Computed values

| formula | space group | theory | result |
|---|---|---|---|
| SiPb | Iba2 | HSE | unit cell volume 429.7 Å³; number of formula units Z 8 |
| Al$_2$InP$_2$As | P3m1 | PET-MAD-S 1.6 (machine-learned potential) | unit cell volume 275.9 Å³; number of atoms in the cell 12 |
| Ga$_2$CuRh$_4$Y | P4/mmm | GGA-PBEsol | conventional cell volume 115.6 Å³; number of atoms in the cell 8 |
| RbNaHF | P4/nmm | r2SCAN+rVV10 | unit cell volume 150.1 Å³; number of atoms in the cell 8 |
| fluorite-type magnesium difluoride | - | PET-OMat-S (machine-learned potential) | unit cell volume 124.9 Å³; number of atoms in the cell 12 |
| niobium(III) nitride | I4$_1$md | GGA-PBE | unit cell volume 87.50 Å³; number of formula units Z 4; volume per atom 10.94 Å³ |
| WGeSi | I4mm | PET-OMat-S (machine-learned potential) | conventional cell volume 87.21 Å³; number of formula units Z 2; volume per atom 14.53 Å³ |
| Sn$_2$SrCl$_6$ | P$\bar{6}$2m | r2SCAN+rVV10 | unit-cell volume 219.6 Å³; number of formula units Z 1 |